| Crystal | Symmetry | Functional | Remark | Result |
|---|---|---|---|---|
| Ge7OsSi8S32 | P-4 | r²SCANh | - | volume of the conventional unit cell (Z = 1) 1115 Å³ |
| Na5FCl4 | I4/mmm | SevenNet-l3i5+D3(BJ) (machine-learned potential) | - | cell volume V (Z = 2) 439.0 Å³ |
| Sn2GeSi | P-6m2 | LDA | - | unit cell volume 212.0 Å³; number of atoms in the cell 8; volume per atom 26.50 Å³ |
| hcp tantalum | - | EAM (force field) | doubtful: it relaxed to a cell whose proportions differ from the given one's by over 8% | volume of the conventional unit cell 35.48 Å³; number of atoms in the cell 2 |
| perovskite KNiF3 | Pm-3m | CHGNet 0.3.0+D3(BJ) (machine-learned potential) | - | unit cell volume (Z = 1) 65.33 Å³; volume per atom 13.07 Å³ |
| PbSnSe2 | R-3m | r²SCAN+rVV10 | - | volume of the unit cell (hexagonal axes, 12 atoms) 334.5 Å³ |
| zinc-blende GaAs | F-43m | optB88-vdW | - | unit cell volume (8 atoms) 192.6 Å³ |
| NaAg3ZrSe2S2 | Cmm2 | PBEsol | - | volume of the conventional unit cell 456.9 Å³; number of formula units Z 2 |